Calculated properties

compound, space group, system, functional, remark, result
Rb2RuO4, Pnma, -, r²SCAN, has imaginary modes, most imaginary phonon frequency -16 cm-1; highest phonon frequency 857 cm-1; highest longitudinal phonon frequency at gamma 857 cm-1
orthorhombic AuZnRbTe2, "Cmme, orthorhombic", under biaxial strain of -1.2% in the (010) plane, HSE06, -, lattice constant a 6.517 Å; lattice constant b 14.71 Å; lattice constant c 7.080 Å; density 5.901 g/cm³; mean distance to the nearest neighbour 2.874 Å; shortest distance from Au to its first shell of neighbours 2.590 Å
trigonal In3PSb2, "P3m1, trigonal", "neutral P-on-In antisite (site 4 of 6), 36-atom host supercell, chemical potentials taken from the elemental phases", PET-OMAD-S (machine-learned potential), -, formation energy 1.85 eV
rhombohedral FeCo3Cs2F12, "R-3m, rhombohedral", -, r²SCAN+U, -, calculated whole band gap of the insulating spin 2.51 eV
orthorhombic Ga2CuSr, "Cmcm, orthorhombic", -, r²SCAN, -, field gradient Vzz (Sr) 5.48 ×10²¹ V/m²; field gradient's asymmetry (Sr) 0.72; quadrupole coupling size (Sr) 40.4 MHz; highest NQR line (Sr) 6.44 MHz; field gradient Vzz (Cu) -1.90 ×10²¹ V/m²; field gradient's asymmetry (Cu) 0.91
monoclinic CdCu2SiSSe3, "Cm, monoclinic", +1.6% [100] uniaxial strain, optB88-vdW+U, -, "energy relative to the unstrained cell 1.090 meV/atom; uniaxial stress, positive in tension 1.002 GPa"
tetragonal Ir2Mg2P, "P4/mbm, tetragonal", -, r²SCAN+SOC, -, density of states within about 0.2 eV of the Fermi level 0.519 states/eV per atom
BaPt, P63/mmc, -, r²SCAN+rVV10, -, formation energy -0.85 eV/atom